Calculated properties

Within r2SCAN, Na3AsSe3 [P213] is found to have a unit-cell volume of 704.8 Å³ and a number of formula units Z of 4.
Within BEEF-vdW, TaNb$_2$Cu$_6$In$_3$ [Cmmm] is found to have a unit-cell volume (24 atoms) of 391.9 Å³ and a volume per atom of 16.33 Å³.
Within r²SCAN+rVV10, TaNbNiSi$_2$ [Cm] is found to have a cell volume (Z = 2) of 139.4 Å³ and a volume per atom of 13.94 Å³.
Within PBEsol, CdO [P63/m] is found to have a cell volume (12 atoms) of 236.3 Å³.
Within r²SCAN+D3, (S$_2$IF$_2$)(BF$_4$) [P1] is found to have a unit cell volume (Z = 1) of 189.6 Å³.
Within r²SCAN+D3(BJ), 1T-hafnium disulfide [P$\bar{3}$m1] is found to have a unit cell volume of 66.55 Å³ and a number of atoms in the cell of 3.
Within HSE06, Ba$_2$TaPbO$_6$ [P4/mmm] is found to have a unit cell volume (Z = 1) of 153.9 Å³.
Ba$_8$SiO$_6$ [I4/mmm] was studied in r2SCAN, where its volume of the conventional unit cell equals 1502 Å³ and its number of atoms in the cell equals 60.